[MACE-MPA-0 (machine-learned potential)] L10 AuCu (P4/mmm): unit cell volume (2 atoms) = 30.21 Å³
[r²SCAN] Mn3Ni9Ga3Al (P4/mmm): unit cell volume (Z = 1) = 188.2 Å³, volume per atom = 11.76 Å³
[GGA-PBEsol] rhombohedral AlB3Sb4 (R3m): unit cell volume (hexagonal axes, 24 atoms) = 485.4 Å³
[r2SCAN+D3(BJ)] orthorhombic HfTa3C4 (Cmmm): unit cell volume = 180.7 Å³, number of atoms in the cell = 16, volume per atom = 11.29 Å³